Task: estimate the r2SCAN result for AuZr4N3 (P63/mmc).
Answer: states at the Fermi level 0.38 per eV per atom